{"formula": "Hf3Ta6Ge2C7", "sg": "P3m1, trigonal", "xc": "r²SCAN+rVV10", "magnetic moment [μB/formula unit]": 0.00}
{"formula": "orthorhombic calcium hafnate", "sg": "Pnma, orthorhombic", "xc": "r²SCAN+rVV10", "magnetic moment [μB/formula unit]": 0.00}
{"formula": "TiSn9O20", "sg": "C2/m", "xc": "r2SCAN meta-GGA", "magnetic moment per formula unit [μB]": 0.00}
{"formula": "TbNbO4 (terbium niobate)", "sg": "C2/m, monoclinic", "xc": "r2SCAN meta-GGA", "remark": "4f moments left out", "magnetic moment per formula unit [μB]": 0.00}
{"formula": "CsFe2F7", "sg": "P4/mmm", "xc": "r²SCAN+U", "magnetic moment [μB/formula unit]": 0.00}
{"formula": "PtNiAu2", "sg": "P2/m, monoclinic", "xc": "DFT (PBE)", "remark": "another spin order may be lower", "magnetic moment per formula unit [μB]": 0.56}
{"formula": "ZrMo2O7", "sg": "P2_1, monoclinic", "xc": "r²SCAN+rVV10", "magnetic moment [μB per formula unit]": 0.00}
{"formula": "tetragonal BiOBr", "sg": "P4/nmm", "xc": "r2SCAN meta-GGA", "net magnetic moment [μB per formula unit]": 0.00}
{"formula": "VAu5", "sg": "P2/m, monoclinic", "xc": "r2SCAN meta-GGA", "net magnetisation [μB per formula unit]": 0.00}
{"formula": "LiTi2O4", "sg": "C2/m, monoclinic", "xc": "r2SCAN meta-GGA", "net moment per formula unit [μB]": 0.00}
{"formula": "Sc2Ni2N3Br3", "sg": "P-6m2, hexagonal", "xc": "DFT-LDA", "remark": "another spin order may be lower", "total magnetic moment [μB/formula unit]": 0.56}
{"formula": "Na3LiPu2O6", "sg": "C2/m", "xc": "r2SCAN meta-GGA", "total magnetic moment [μB/formula unit]": 0.00}
{"formula": "Y8IrAg2", "sg": "C2/m", "xc": "r2SCAN meta-GGA", "net magnetic moment [μB/formula unit]": 0.92}
{"formula": "Na3Er4Pd24GaO32", "sg": "Im-3, cubic", "xc": "r2SCAN meta-GGA", "remark": "4f moments left out", "net moment per formula unit [μB]": 0.00}
{"formula": "L12 FePd3", "xc": "HSE06+D3", "net moment per formula unit [μB]": 4.65}
{"formula": "La3MnBi5", "sg": "P63/mcm", "xc": "r2SCAN meta-GGA", "total spin moment per formula unit [μB]": 3.82}
{"formula": "Fe2SiB2", "sg": "P4/mbm, tetragonal", "xc": "r2SCAN meta-GGA", "M_tot per f.u. [Bohr magnetons]": 3.17}
{"formula": "Sr2ZrVO6", "sg": "P4/mmm, tetragonal", "xc": "HSE06 hybrid DFT", "remark": "another spin order may be lower", "total spin moment per formula unit [μB]": 1.0}
{"formula": "CsCu2Sb", "sg": "P42_12, tetragonal", "xc": "vdW-DF3-opt2", "net moment per formula unit [μB]": 0.00}
{"formula": "tetrataenite (FeNi)", "xc": "N12-SX", "net magnetisation [μB per formula unit]": 3.40}
{"formula": "NbV3O8", "sg": "Immm", "xc": "r²SCAN+U", "total spin moment [μB per formula unit]": 4.00}
{"formula": "Ca2Cu3Si5", "sg": "Ibam", "xc": "r2SCAN meta-GGA", "M_tot per f.u. [Bohr magnetons]": 0.00}
{"formula": "Ni8Zn3Ga3Sn10", "sg": "R3m, rhombohedral", "xc": "r2SCAN meta-GGA", "magnetic moment per formula unit [μB]": 0.00}
{"formula": "Hf2TiO5", "sg": "C2/m, monoclinic", "xc": "r²SCAN+U", "magnetic moment [μB/formula unit]": 0.00}
{"formula": "AgAu2AsS4", "sg": "I-42m, tetragonal", "xc": "r2SCAN meta-GGA", "net magnetic moment [μB/formula unit]": 0.00}
{"formula": "MnNiF6", "sg": "R-3", "xc": "r2SCAN meta-GGA", "net magnetic moment [μB per formula unit]": 5.00}
{"formula": "Cs2NpCl4F2", "sg": "I4/mmm, tetragonal", "xc": "r²SCAN+U", "total spin moment [μB/formula unit]": 3.00}
{"formula": "Nb4Ga2C", "sg": "F-43m", "xc": "r2SCAN meta-GGA", "magnetic moment per formula unit [μB]": 0.00}
{"formula": "Y2OsAl4Ge2", "sg": "I4/mmm, tetragonal", "xc": "r2SCAN meta-GGA", "M_tot per f.u. [Bohr magnetons]": 0.00}
{"formula": "Ni40IrTe32", "sg": "Pm, monoclinic", "xc": "r2SCAN meta-GGA", "remark": "the magnetic order is undecided", "magnetic moment per formula unit [μB]": 0.21}
{"formula": "Ga3AlSbAs3", "sg": "R3m", "xc": "HSE06 hybrid DFT", "net magnetic moment [μB per formula unit]": 0.00}
{"formula": "Ag2Ni3SbO8", "sg": "R-3m, rhombohedral", "xc": "DFT (PBEsol)", "remark": "another spin order may be lower", "net moment [μB/formula unit]": 3.00}